DFT results

Compound & Symmetry & Theory & Result \\
\hline
RbSnGeSiP3 & Pnma & r2SCAN+rVV10 & unit cell volume (Z = 4) 719.3 Å³; volume per atom 25.69 Å³ \\
FeCo$_6$Ge & P$\bar{6}$m2 & r2SCAN & cell volume V (8 atoms) 89.20 Å³ \\